Computed values

r²SCAN+U predicts that SrFe(PO₄)F₂ (P2₁/c) has a theoretical minimum vertical gap between the valence and conduction bands of 2.49 eV.
revPBE gives EuIrGe₃ (I4mm) an elastic stiffness coefficient c33 of 149 GPa, an elastic stiffness coefficient c44 of 35.6 GPa and an elastic stiffness coefficient c66 of 38.8 GPa.
DFT (r2SCAN) predicts that Sc₂PtAg (P4/mmm) has a reflectance at a wavelength of 450 nm of 23 %, a reflectance at a wavelength of 550 nm of 41 %, a reflectance at a wavelength of 633 nm of 54 % and a reflectance at a wavelength of 650 nm of 56 %.
hybrid DFT (HSE06) gives In₄BSb₅ (Imm2) (ε_biax = +1% in the (001) plane, all other strains zero) an elastic strain energy of 2.109 meV atom⁻¹ and a direction-averaged in-plane stress σip (positive for tension) of 1.063 GPa.
DFT (r2SCAN) predicts that Fe₂CoIr₉ (P4/mmm) has a slope of ln(magnetic moment) vs. ln(volume) of 0.86 and a bulk modulus B of 309 GPa.
r²SCAN+U predicts that Li2FeF5 (C2/c) (remark: without LO-TO splitting) has a highest optical phonon frequency at Γ of 569 cm-1.
rVV10 gives CaClI (C2/m) (-1.5% axial strain in the [001] direction) a softest optical mode frequency at q = 0 (negative if unstable) of 41.35 cm-1.
hybrid DFT (HSE06) gives UBi₂O₆ (P-3m1) a theoretical Eg of 2.7 eV.
DFT (r2SCAN) predicts that Co₇Ge (C2/m) has a density of 8.96 g/cc, a cohesive energy per atom of 4.62 eV per atom and a total DOS at the Fermi energy of 0.80 per eV per atom.
DFT (PBEsol) gives MgZr3 (Cmcm) a bulk modulus B0 of 82 GPa.
DFT (LDA) predicts that YLaRu2Sn2 (P4mm) has an electronic density of states near the Fermi level (within about 0.2 eV) of 0.753 states/eV per atom.
DFT (r2SCAN) predicts that Ag₈Zn₂Ga (C2/m) has an average interband contribution to Im(ε) in the 800–2500 nm range of 35.
DFT (r2SCAN) gives AgMn3Sn2S8 (R3m) a Vzz(Ag) of -0.39 ×10²¹ V/m², a silver electric field gradient (EFG) asymmetry parameter of 0.70, a Vzz(Mn) of -0.73 ×10²¹ V/m², a manganese electric field gradient (EFG) asymmetry parameter of 0.90, an absolute value of eQV_zz/h at the manganese nucleus of 5.85 MHz and a highest NQR transition frequency for Mn of 1.57 MHz.
r²SCAN+U gives BaLa4Cr4TiO15 (Cmmm) a density of states effective mass for electrons of 7.9 m_e, a NC (300 K) of 5.6e+20 per cm³, an energy distance to the next-lowest conduction band with the same spin orientation of 0.12 eV, an effective mass of a hole (m*h) of 6.0 m_e, a density-of-states mass md* for holes of 12 m_e and a valence band effective density of states Nv at 300 K of 1e+21 per cm³.
r²SCAN+U+rVV10 shifted to the HSE06 gap predicts that RbMnAsCl₆ (P312) has an ordinary refractive index at 589 nm of 1.95 and an index of refraction for c-polarized light (589 nm) of 1.91.
DFT (r2SCAN) gives BaTiTeO₆ (P-31c) (at a temperature of 300 K) an a-axis lattice thermal conductivity of 5.5 W/mK, a κL,b of 5.5 W/mK and a phonon thermal conductivity parallel to c of 3.3 W/mK.
r²SCAN and HSE06 predicts that BaCuSi₂O₆ (Chinese purple) (I4/mmm) (remark: has imaginary modes) has a maximum polar-mode LO frequency ωLO of 1165 cm-1.
DFT (r2SCAN) gives Mg₂ScPN₄ (Pmn2₁) (remark: without LO-TO splitting) a highest optical phonon frequency at Γ of 897 cm-1.
DFT (r2SCAN) gives ScAg₂In₄ (P4/mmm) a CIE L* of 82, a CIELAB a* of 1, a CIELAB b* of 1 and a C* of 1.
DFT (r2SCAN) gives Ba₃HfTi₂O₉ (P-3m1) an electron occupation of the 2p subshell per oxygen atom of 5.1 and a mean energy of the filled oxygen 2p states measured from the valence band edge of -1.92 eV.
r²SCAN with HSE06 band edges gives a C dopant on a P site (CP) in KSi₂P₃ (C2/c) (8f position, fractional coordinates 0.15, 0.32, 0.82, synthesis conditions most favouring the defect) (remark: further charges may be stable) a formation energy at the VBM for charge state +1 of 2.32 eV, a formation energy at the VBM for charge state 0 of 1.75 eV and a formation energy at the VBM for charge state -1 of 2.54 eV.
r²SCAN+rVV10 gives Ca9Bi3N2 (P-3m1) a plasma energy ħω_p of 2.11 eV, an RMS Fermi velocity of 4.42 ×10⁵ m/s, a ρ0λ product of 51.5 ×10⁻¹⁶ Ω m², a minimum plasma frequency of 1.84 eV, an ωp,max of 2.23 eV and a product of bulk resistivity and mean free path (ρ0λ) along the optimal axis of 46.3 ×10⁻¹⁶ Ω m².
DFT (PBEsol) gives ScGa₅N₆ (P3m1) a volume of 12 A^3/atom.
r²SCAN+rVV10 predicts that CsKTiSeS2 (C2/m) has a hole effective mass at 2° from the normal to the bc plane of 1.3 m_e, a b-axis hole effective mass of 6.0 m_e and a hole effective mass at 2° from the c axis of 6.4 m_e.